{"compound": "Ta-La-O glass (cation ratio Ta:La = 89:11)", "method": "r²SCAN+rVV10", "remark": "a learned potential made the glass", "Cahill minimum lattice thermal conductivity at room temperature [W/(m K)]": 0.73, "Cahill minimum lattice thermal conductivity κ_min at high temperature [W/(m K)]": 0.78, "longitudinal elastic wave speed [km s⁻¹]": 4.02, "transverse speed of sound [km s⁻¹]": 2.12}